DFT results

| formula | case | functional | remark | shortest distance from Ba to its first shell of neighbours [Å] |
|---|---|---|---|---|
| CaC2-type BaO₂ | (001) plane strained biaxially by -2.4% | PBEsol | doubtful | 2.679 |